Simulation summary

MACE-MPA-0 (machine-learned potential) run on anatase-type zirconia in I4_1/amd, #141 finished: volume of the unit cell (12 atoms) = 179.9 Å³
SCAN+rVV10 run on monoclinic Nb2TaTe6H3 in Cm, #8 finished: cell volume (24 atoms) = 490.0 Å³
HISS run on cubic GaMn3 in Fm-3m, #225 (remark: doubtful) finished: unit-cell volume (16 atoms) = 263.9 Å³
DFT-PBEsol run on FeSi-type RuGe finished: volume of the conventional unit cell = 113.1 Å³, number of atoms in the cell = 8
DFT-r2SCAN run on CaNiSi in P4/nmm finished: cell volume V (Z = 2) = 110.2 Å³, volume per atom = 18.37 Å³
EAM (force field) run on trigonal Al3Co2 in P-3m1, #164 finished: volume of the unit cell (Z = 1) = 77.43 Å³, volume per atom = 15.49 Å³
DFT (LDA) run on tetragonal strontium oxide (SrO) in P4/nmm, #129 finished: unit-cell volume (Z = 2) = 62.15 Å³
SCAN+rVV10 run on orthorhombic Sr3SSe2 in Immm, #71 finished: unit cell volume (Z = 2) = 353.1 Å³
vdW-DF3-opt2 run on monoclinic IrTlOCl4 in C2/m, #12 finished: conventional cell volume (14 atoms) = 305.1 Å³
rigid-ion Morse (force field) run on SnSiO4 in Cmmm finished: cell volume = 121.0 Å³, number of formula units Z = 2, volume per atom = 10.08 Å³
SevenNet-0 (machine-learned potential) run on orthorhombic NiCo5 in Cmmm, #65 finished: unit cell volume (Z = 2) = 130.9 Å³, volume per atom = 10.91 Å³
DFT-r2SCAN run on hexagonal Cu2Ca2AsSb in P-6m2, #187 finished: unit cell volume (6 atoms) = 129.9 Å³, volume per atom = 21.65 Å³
DFT-r2SCAN run on hexagonal Ga2Be4Th5Ge2Si3 in P-6m2, #187 finished: volume of the conventional unit cell = 644.2 Å³, number of atoms in the cell = 32
DFT-r2SCAN run on orthorhombic Ni3Na2S4 in Fddd, #70 finished: cell volume (Z = 8) = 1299 Å³
rigid-ion Morse (force field) run on orthorhombic ZnMg3O4 in Cmmm, #65 finished: unit-cell volume = 150.5 Å³, number of formula units Z = 2
DFT-PBEsol run on TiW2C in P4/nmm finished: cell volume V = 105.4 Å³, number of atoms in the cell = 8
r2SCAN+rVV10 run on BiOF in Pnma finished: volume of the conventional unit cell (12 atoms) = 170.8 Å³
DFT-r2SCAN run on monoclinic Bi3YO4S2 in Pm, #6 finished: volume of the unit cell = 175.5 Å³, number of atoms in the cell = 10
DFT-PBE run on alabandite (manganese sulfide) (remark: not the ground state) finished: conventional cell volume (8 atoms) = 131.8 Å³, volume per atom = 16.47 Å³
SCAN run on RuNi2Si6 in P-3m1 finished: conventional cell volume (Z = 1) = 121.5 Å³
PET-OMat-S (machine-learned potential) run on tetragonal CdLi2SiTe4 in I-42m, #121 finished: conventional cell volume = 498.5 Å³, number of atoms in the cell = 16, volume per atom = 31.16 Å³
DFT-PBEsol run on trigonal Sn4Ru in P3_121, #152 finished: volume of the conventional unit cell = 339.3 Å³, number of atoms in the cell = 15
DFT-r2SCAN run on MgP2 in I4122 finished: cell volume (12 atoms) = 257.5 Å³, volume per atom = 21.46 Å³
r2SCANh run on monoclinic Sr2Se2O7 in P2_1/m, #11 finished: volume of the unit cell = 326.7 Å³, number of formula units Z = 2, volume per atom = 14.85 Å³
PET-OMat-S (machine-learned potential) run on HgCdSn2Sb4 in I-4 finished: volume of the conventional unit cell (16 atoms) = 581.9 Å³, volume per atom = 36.37 Å³
SCAN+rVV10 run on Lu4Se5S in P-1 (remark: doubtful: the cell isn't fully relaxed) finished: cell volume = 255.7 Å³, number of atoms in the cell = 10
DFT-PBEsol run on cubic AlCoVTi in F-43m, #216 finished: volume of the unit cell = 212.2 Å³, number of atoms in the cell = 16, volume per atom = 13.26 Å³
DFT-r2SCAN run on trigonal Ni2CoW2Si4 in P3m1, #156 finished: volume of the unit cell (Z = 1) = 124.9 Å³, volume per atom = 13.88 Å³
DFT-r2SCAN run on Au4In3Sn3 in P3m1 finished: volume of the conventional unit cell (10 atoms) = 236.3 Å³
PET-OMAD-S (machine-learned potential) run on VMoN2 in P-6m2 finished: conventional cell volume (8 atoms) = 72.87 Å³
DFT-HSE06 run on triclinic Ca3V12O32B in P1, #1 finished: unit cell volume (48 atoms) = 608.2 Å³, volume per atom = 12.67 Å³
AM05 run on orthorhombic ordered Cd0.5Hg0.5S in Pmc2_1, #26 finished: unit cell volume = 203.2 Å³, number of atoms in the cell = 8